Calculations on monoclinic KSb (No. 14) with PBE yield a conventional cell volume (Z = 8) of 635.5 Å³ and a volume per atom of 39.72 Å³.
Calculations on CaFeCoP2 (I-4m2) with PBE yield a volume of the unit cell of 143.2 Å³ and a number of atoms in the cell of 10.
With TM, we obtain for monoclinic HgSbOSe (No. 5) a cell volume V of 328.6 Å³, a number of atoms in the cell of 16 and a volume per atom of 20.54 Å³.
With r2SCAN, we obtain for monoclinic Cr2O4F (No. 15) a unit-cell volume (Z = 4) of 356.7 Å³.